{"formula": "2H-VTe2", "xc": "r2SCAN+D4", "bulk modulus [GPa]": 32}
{"formula": "CrF6", "sg": "R-3", "case": "pressure: 1 GPa", "xc": "hybrid DFT (HSE06)", "calculated VBM–CBM gap [eV]": 3.36}
{"formula": "Na4Tl3InO8", "sg": "R-3m", "xc": "r2SCAN shifted to the HSE06 gap", "refractive index n (λ → ∞)": 2.07, "ion-clamped dielectric constant": 4.28, "refractive index at a wavelength of 589 nm": 2.18, "birefringence Δn at long wavelengths": 0.105, "birefringence at a wavelength of 589 nm": 0.115, "direct absorption edge (α = 1 μm⁻¹) [eV]": 2.80}
{"formula": "Ag2Cu", "sg": "I4/mmm", "xc": "DFT (r2SCAN)", "cell volume per atom [Å3/atom]": 15.4}
{"formula": "C8H24FeGe4N2S10", "sg": "I-4", "xc": "r2SCAN+rVV10", "elastic stiffness C11 [GPa]": 31.9, "elastic stiffness C12 [GPa]": 8.9, "elastic stiffness C13 [GPa]": 15.7, "elastic stiffness C33 [GPa]": 26.9, "elastic stiffness C44 [GPa]": 13.0, "elastic stiffness C66 [GPa]": 8.7}
{"formula": "Hf6ZrTiP2", "sg": "P4/mmm", "xc": "SevenNet-l3i5 (machine-learned potential)", "cell volume per atom [Å3/atom]": 22.5}
{"formula": "BaGeP2Se8", "sg": "C2/m", "xc": "TM", "ΔE_f [eV atom⁻¹]": -0.37}
{"formula": "Ti2MnAl3", "sg": "P63/mmc", "xc": "DFT (r2SCAN)", "elastic stiffness C11 [GPa]": 247, "elastic stiffness C12 [GPa]": 43.8, "elastic stiffness C13 [GPa]": 53.5, "elastic stiffness C33 [GPa]": 234, "elastic stiffness C44 [GPa]": 92.9}
{"formula": "K4CdCl6", "sg": "R-3c", "xc": "r2SCAN + spin-orbit coupling", "r2SCAN-calculated gap including spin-orbit effects [eV]": 4.81}
{"formula": "PbI2/BiOI bilayer", "xc": "r2SCAN+rVV10", "interfacial binding energy (E_b) [meV/Å^2]": 9.38, "vdW gap width [Å]": 3.77}
{"formula": "La4Mg7Si6", "sg": "C2/m", "xc": "DFT (r2SCAN)", "elastic stiffness C11 [GPa]": 127, "elastic stiffness C12 [GPa]": 34.4, "elastic stiffness C13 [GPa]": 23.4, "elastic stiffness C22 [GPa]": 128, "elastic stiffness C23 [GPa]": 37.6, "elastic stiffness C33 [GPa]": 121}
{"formula": "film of In(110) on W5Si3(110)", "xc": "r2SCAN+rVV10", "work of interfacial separation [J/m^2]": 2.36, "shortest interatomic distance across the interface [Å]": 2.84, "ΔΦ (In relative to W5Si3) [eV]": -0.515}
{"formula": "NiTi2NbN5", "sg": "Cmcm", "xc": "DFT (r2SCAN)", "net spin moment [μ_B/atom]": 0.00}
{"formula": "InAlF6", "sg": "R-3", "xc": "DFT (r2SCAN)", "remark": "without LO-TO splitting", "highest-frequency Γ mode without LO–TO splitting [cm-1]": 643}
{"formula": "rhombohedral LaAlO3", "sg": "R-3c", "case": "H substituting for O, 1 in 24", "xc": "DFT-PBEsol", "lattice parameter along the a axis [Å]": 5.341, "length of lattice vector c [Å]": 13.07, "mean dopant–neighbour distance over the 2 closest atoms [Å]": 1.958, "change in average atomic volume [%]": -0.340}
{"formula": "Zn3BeSe4", "sg": "I-42m", "case": "n-type conduction", "xc": "r2SCAN + spin-orbit coupling", "Seebeck coefficient at 600 K and a carrier concentration of 1e+18 cm⁻³ [uV/K]": -352, "Seebeck coefficient at 600 K and a carrier concentration of 1e+19 cm⁻³ [uV/K]": -168, "Seebeck coefficient at 600 K and a carrier concentration of 1e+20 cm⁻³ [uV/K]": -52}
{"formula": "MnTlAs", "sg": "P4/nmm", "xc": "DFT (r2SCAN)", "net spin moment [μ_B/atom]": 0.00}
{"formula": "Li2CdSnS4", "sg": "I-42m", "xc": "DFT-PBEsol", "lowest zone-centre optic mode frequency (negative when imaginary) [cm-1]": 69.88, "average ε_∞": 5.298, "n_∞ (orientational average)": 2.302}
{"formula": "SrNi3", "sg": "R-3m", "xc": "DFT (r2SCAN)", "unscreened Drude plasma frequency ħω_p [eV]": 4.06, "lowest principal unscreened plasma frequency [eV]": 1.94, "lowest plasmon excitation energy [eV]": 7.17, "plasmonic figure of merit −ε′/ε″ at 633 nm": 0.23, "percentage of solar radiation absorbed by an opaque slab [%]": 43}
{"formula": "FeGaGe", "sg": "Fddd", "xc": "DFT (r2SCAN)", "EFG tensor eigenvalue V_zz for Fe [×10²¹ V/m²]": -1.58, "asymmetry parameter of the electric field gradient at Fe": 0.16, "EFG tensor eigenvalue V_zz for Ga [×10²¹ V/m²]": -8.65, "asymmetry parameter of the electric field gradient at Ga": 0.93, "unsigned quadrupole coupling constant (QCC) of Ga [MHz]": 35.8, "highest Ga NQR frequency [MHz]": 20.3}
{"formula": "Mg2AgAu3", "sg": "P4/mmm", "xc": "DFT (r2SCAN)", "Im ε_inter at ħω = 0.5 eV": 86, "Im ε_inter at ħω = 0.75 eV": 40, "Im ε_inter at ħω = 1 eV": 34, "Im ε_inter at ħω = 1.25 eV": 25, "Im ε_inter at ħω = 1.5 eV": 21, "Im ε_inter at ħω = 2 eV": 9.2}
{"formula": "EuSbO2I", "sg": "Cmcm", "xc": "DFT (r2SCAN)", "EFG tensor eigenvalue V_zz for I [×10²¹ V/m²]": 8.95, "asymmetry parameter of the electric field gradient at I": 0.08, "unsigned quadrupole coupling constant (QCC) of I [MHz]": 149, "highest I NQR frequency [MHz]": 44.6}
{"formula": "film of Ta2GaC(0001) on CsS(011)", "xc": "r2SCAN+rVV10", "remark": "this method failed a lab check: work of separation", "work of interfacial separation [J/m^2]": 1.92}
{"formula": "BaAgGe3", "sg": "Fmm2", "xc": "r2SCAN+SOC", "D(E) averaged from about 0.4 eV below to about 0.4 eV above E_F [states/eV per atom]": 0.268}
{"formula": "rock salt MnO(1 1 0) slab", "sg": "Fm-3m", "xc": "r2SCAN+U+rVV10", "surface ionization energy [eV]": 4.29}
{"formula": "Zn3MnFe8O16", "sg": "P-4m2", "xc": "r2SCAN+U", "E_hull [meV/atom]": 0.0, "volumetric mass density [g/cc]": 5.21}
{"formula": "C12H11N3O5", "sg": "P21", "xc": "r2SCAN+rVV10", "elastic stiffness C46 [GPa]": 4.0}
{"formula": "NaCdBi", "sg": "P63mc", "xc": "hybrid DFT (HSE06)", "calculated VBM–CBM gap [eV]": 0.00}
{"formula": "RbLiMgS2", "sg": "I-4m2", "xc": "DFT (r2SCAN)", "CBM effective mass [m₀]": 0.32}
{"formula": "chalcopyrite CdSnAs2", "sg": "I-42d", "xc": "DFT (LDA)", "remark": "without LO-TO splitting", "highest-frequency Γ mode without LO–TO splitting [cm-1]": 227}
{"formula": "IrAl2", "sg": "Fm-3m", "xc": "HSE12s", "calculated VBM–CBM gap [eV]": 0.00}
{"formula": "SrMg2MnSe4", "sg": "Cmcm", "xc": "DFT (r2SCAN)", "EFG tensor eigenvalue V_zz for Sr [×10²¹ V/m²]": -2.40, "asymmetry parameter of the electric field gradient at Sr": 0.66, "unsigned quadrupole coupling constant (QCC) of Sr [MHz]": 17.7, "highest Sr NQR frequency [MHz]": 2.84, "EFG tensor eigenvalue V_zz for Mg [×10²¹ V/m²]": 0.60, "asymmetry parameter of the electric field gradient at Mg": 0.30}